Simulation summary

## InGaAl5P7 (R3m)
PBEsol results
unit cell volume (hexagonal axes): 885.0 Å³
number of atoms in the cell: 42
volume per atom: 21.07 Å³

## Pd6SiC2 (P-6)
r²SCAN results
unit cell volume: 115.8 Å³
number of atoms in the cell: 9
volume per atom: 12.87 Å³

## C13H12O2S2 (P-1)
r²SCAN+rVV10 results
conventional cell volume: 584.1 Å³
number of atoms in the cell: 58

## MgGeO3 (C2/m)
PBEsol results
unit cell volume: 217.5 Å³
number of formula units Z: 4

## Li2SbNbO6 (P4/mmm)
PBEsol results
volume of the conventional unit cell: 119.9 Å³
number of atoms in the cell: 10

## MgGeTe2 (P4/mmm)
SCAN+rVV10 results
unit cell volume (Z = 1): 103.6 Å³

## Sr2NiPd (P63/mmc)
PBEsol results
unit cell volume (8 atoms): 239.9 Å³

## TiRhPtIn (I-4m2)
PBEsol results
cell volume V (8 atoms): 124.6 Å³

## SrPt3Cu2 (P6/mmm)
PET-OMat-S (machine-learned potential) results
cell volume V: 106.8 Å³
number of atoms in the cell: 6
volume per atom: 17.80 Å³

## PrCo8P5 (Pmmn)
r²SCAN results
unit-cell volume: 340.5 Å³
number of formula units Z: 2
volume per atom: 12.16 Å³

## HfTa2Ti3N6 (P-6m2)
OFR2 results
unit cell volume: 121.8 Å³
number of atoms in the cell: 12

## LaAl (Cmcm)
r²SCAN results
conventional cell volume: 424.5 Å³
number of formula units Z: 8
volume per atom: 26.53 Å³

## AlV4Te8 (F-43m)
r²SCAN+rVV10 results
volume of the unit cell (Z = 4): 1369 Å³
volume per atom: 26.32 Å³

## Nb7Au (P4/mmm)
MACE-MPA-0 (machine-learned potential) results
unit cell volume (Z = 1): 145.1 Å³

## KIrF6 (R-3)
r²SCAN results
unit cell volume (hexagonal axes, 24 atoms): 350.2 Å³

## Sc5Ni2Cu (I4/mcm)
r²SCAN results
unit cell volume (32 atoms): 593.3 Å³
volume per atom: 18.54 Å³